formula & space group & method & remark & result \\
\hline
NbTe$_{2}$Br$_{2}$ & P$\bar{1}$ & SevenNet-l3i5+D3(BJ) (machine-learned potential) & doubtful: it relaxed to a cell whose proportions differ from the given one's by over 8% & volume of the unit cell 278.0 Å³; number of atoms in the cell 10 \\
TiGeSi10N16 & Pm & DFT (r2SCAN) & - & cell volume V (Z = 1) 302.7 Å³ \\
rock salt SrTe & - & DFT (LDA) & - & volume of the conventional unit cell 278.2 Å³; number of atoms in the cell 8; volume per atom 34.77 Å³ \\
intermetallic Fe$_{5}$Co & Cmmm & DFT (PBE) & - & cell volume V (12 atoms) 137.4 Å³; volume per atom 11.45 Å³ \\
V$_{5}$WC$_{3}$ (vanadium tungsten carbide) & P3m1 & rMS-RPBEl & - & volume of the conventional unit cell (Z = 1) 100.2 Å³; volume per atom 11.14 Å³ \\
SnPb$_{4}$Se$_{5}$ (tin lead selenide) & R$\bar{3}$m & DFT (PBEsol) & - & unit cell volume (hexagonal axes) 838.7 Å³; number of atoms in the cell 30; volume per atom 27.96 Å³ \\
CoNiGeSi & Pmn21 & DFT (PBE) & - & volume of the conventional unit cell 102.2 Å³; number of atoms in the cell 8 \\
Tl$_{3}$CaCdTa$_{3}$O$_{14}$ & C2/c & DFT (PBEsol) & - & unit cell volume 1156 Å³; number of formula units Z 4 \\
intermetallic TaMnRu$_{2}$ & P4/mmm & PET-OMat-S (machine-learned potential) & - & volume of the conventional unit cell (4 atoms) 59.21 Å³ \\
NaLi$_{2}$Ba$_{3}$SbBi$_{2}$ & Amm2 & WC & - & conventional cell volume 602.9 Å³; number of atoms in the cell 18; volume per atom 33.49 Å³ \\
MnFeO(PO$_{4}$) & C2/c & r²SCAN+U+rVV10 & - & unit cell volume (Z = 4) 363.8 Å³ \\
Cs2GeCl5I & I4mm & hybrid DFT (HSE06) & - & unit cell volume (Z = 2) 624.7 Å³ \\